| Crystal | Space group | Method | Result |
|---|---|---|---|
| hexagonal RbKTe | P63/mmc, hexagonal | r2SCAN+rVV10 | unit cell volume 231.2 Å³; number of formula units Z 2; volume per atom 38.53 Å³ |
| rhombohedral Sm6US12 | R-3, rhombohedral | r2SCAN+rVV10 | unit cell volume (hexagonal axes, 57 atoms) 1434 Å³ |
| tetragonal YNi2B2C | I4/mmm, tetragonal | DFT-PBE | unit cell volume 130.7 Å³; number of formula units Z 2; volume per atom 10.89 Å³ |
| tetragonal TiWAgCu2 | I4mm, tetragonal | DFT-PBEsol | unit cell volume 141.9 Å³; number of formula units Z 2 |